At the r²SCAN+rVV10 with HSE06 band edges level, cubic SrCl2 (111) grown on monoclinic LuTaO4 (010) shows a valence band discontinuity ΔEv (positive if higher in SrCl2) of 0.64 eV and a conduction band discontinuity ΔEc (positive if higher in SrCl2) of 1.58 eV.
At the r²SCAN+rVV10 with HSE06 band edges level, monoclinic BaBiO3 (111) grown on rhombohedral CsGeI3 (11-20) shows a valence band discontinuity ΔEv (positive if higher in BaBiO3) of -1.35 eV and a conduction band discontinuity ΔEc (positive if higher in BaBiO3) of -1.83 eV.
According to r²SCAN+rVV10 with HSE06 band edges, cubic BaSnO3 (100) grown on cubic LaP (100) has a valence band discontinuity ΔEv (positive if higher in BaSnO3) of -3.00 eV and a conduction band discontinuity ΔEc (positive if higher in BaSnO3) of -0.49 eV.
At the r²SCAN+rVV10 with HSE06 band edges level, trigonal ZrSe2 (0001) grown on orthorhombic Ca2SnO4 (010) shows a valence band discontinuity ΔEv (positive if higher in ZrSe2) of 1.31 eV and a conduction band discontinuity ΔEc (positive if higher in ZrSe2) of -2.32 eV.
According to r²SCAN+rVV10 with HSE06 band edges, tetragonal Ba2ZrS4 (001) grown on cubic BeS (100) has a valence band discontinuity ΔEv (positive if higher in Ba2ZrS4) of -0.474 eV and a conduction band discontinuity ΔEc (positive if higher in Ba2ZrS4) of -3.19 eV.
According to r²SCAN+rVV10 with HSE06 band edges, cubic Si (100) grown on tetragonal Na2HgO2 (001) has a valence band discontinuity ΔEv (positive if higher in Si) of 1.28 eV and a conduction band discontinuity ΔEc (positive if higher in Si) of -0.39 eV.
At the r²SCAN+rVV10 level, P-4m2 CdZnTe2(001) [zincblende (100)] on F-43m CdSe(100), fit 3 (remark: not checked against measurements) shows a valence band discontinuity ΔEv (positive if higher in CdZnTe2) of 0.74 eV and a conduction band discontinuity ΔEc (positive if higher in CdZnTe2) of 0.94 eV.
At the r²SCAN+rVV10 with HSE06 band edges level, hexagonal AlN (10-10) grown on cubic CaTe (100) shows a valence band discontinuity ΔEv (positive if higher in AlN) of -1.66 eV and a conduction band discontinuity ΔEc (positive if higher in AlN) of 1.96 eV.
At the r²SCAN+rVV10 with HSE06 band edges level, hexagonal CdS (11-20) grown on orthorhombic BiCuS2 (001) shows a valence band discontinuity ΔEv (positive if higher in CdS) of -0.72 eV.
At the r²SCAN+rVV10 with HSE06 band edges level, cubic InSb (100) grown on tetragonal BPO4 (100) shows a valence band discontinuity ΔEv (positive if higher in InSb) of 7.83 eV and a conduction band discontinuity ΔEc (positive if higher in InSb) of -1.72 eV.
At the r²SCAN+rVV10 with HSE06 band edges level, cubic Rb2SnCl6 (110) grown on cubic Ge (110), fit 2 shows a valence band discontinuity ΔEv (positive if higher in Rb2SnCl6) of -3.48 eV and a conduction band discontinuity ΔEc (positive if higher in Rb2SnCl6) of -0.376 eV.
According to r²SCAN+rVV10 with HSE06 band edges, tetragonal BaAl2Te4 (100) grown on tetragonal BaMoO4 (101) has a valence band discontinuity ΔEv (positive if higher in BaAl2Te4) of 2.57 eV and a conduction band discontinuity ΔEc (positive if higher in BaAl2Te4) of -0.94 eV.
According to r²SCAN+rVV10 with HSE06 band edges, orthorhombic TlF (100) grown on orthorhombic Rh2O3 (100) has a valence band discontinuity ΔEv (positive if higher in TlF) of -1.42 eV and a conduction band discontinuity ΔEc (positive if higher in TlF) of -0.49 eV.
At the r²SCAN+rVV10 with HSE06 band edges level, cubic CaF2 (110) grown on cubic SrN2O6 (110) shows a valence band discontinuity ΔEv (positive if higher in CaF2) of -0.93 eV and a conduction band discontinuity ΔEc (positive if higher in CaF2) of 2.78 eV.
At the r²SCAN+rVV10 with HSE06 band edges level, orthorhombic CaTiO3 (010) grown on cubic GaP (100), fit 2 shows a valence band discontinuity ΔEv (positive if higher in CaTiO3) of -2.67 eV and a conduction band discontinuity ΔEc (positive if higher in CaTiO3) of -0.956 eV.
At the r²SCAN+rVV10 with HSE06 band edges level, orthorhombic GeS (001) grown on monoclinic Ag2ZnSiO4 (010) shows a valence band discontinuity ΔEv (positive if higher in GeS) of 1.36 eV and a conduction band discontinuity ΔEc (positive if higher in GeS) of 0.87 eV.
At the r²SCAN+rVV10 with HSE06 band edges level, cubic Xe (110) grown on cubic Gd2O3 (110) (remark: 4f levels left out) shows a valence band discontinuity ΔEv (positive if higher in Xe) of -2.41 eV and a conduction band discontinuity ΔEc (positive if higher in Xe) of -0.830 eV.
According to HSE06, tetragonal AgInTe2 (001) grown on tetragonal InGaSb2 (001) [zincblende (100)], fit 4 (remark: not checked against measurements) has a valence band discontinuity ΔEv (positive if higher in AgInTe2) of -0.26 eV and a conduction band discontinuity ΔEc (positive if higher in AgInTe2) of 0.43 eV.
According to r²SCAN+rVV10 with HSE06 band edges, cubic Li2S (111) grown on triclinic Bi4O7 (010) has a valence band discontinuity ΔEv (positive if higher in Li2S) of 0.38 eV and a conduction band discontinuity ΔEc (positive if higher in Li2S) of 2.61 eV.
At the r²SCAN+rVV10 with HSE06 band edges level, cubic KBr (100) grown on tetragonal Ca4Bi2O (001), fit 2 shows a valence band discontinuity ΔEv (positive if higher in KBr) of -4.70 eV and a conduction band discontinuity ΔEc (positive if higher in KBr) of -0.105 eV.
According to r²SCAN+rVV10 with HSE06 band edges, cubic SrSe (100) grown on cubic YNiSb (100) has a valence band discontinuity ΔEv (positive if higher in SrSe) of -2.57 eV and a conduction band discontinuity ΔEc (positive if higher in SrSe) of -0.0358 eV.
According to r²SCAN+rVV10 with HSE06 band edges, orthorhombic SnS (100) grown on monoclinic HfS3 (001) has a valence band discontinuity ΔEv (positive if higher in SnS) of 1.80 eV and a conduction band discontinuity ΔEc (positive if higher in SnS) of 1.09 eV.
At the r²SCAN+rVV10 with HSE06 band edges level, I41/a SrWO4(101) on Fd-3m Ge(111), fit 3 shows a valence band discontinuity ΔEv (positive if higher in SrWO4) of -3.31 eV and a conduction band discontinuity ΔEc (positive if higher in SrWO4) of 1.97 eV.
At the HSE06 level, cubic CdF2 (111) grown on cubic CaF2 (111) (remark: this method missed its lab check) shows a valence band discontinuity ΔEv (positive if higher in CdF2) of 0.26 eV.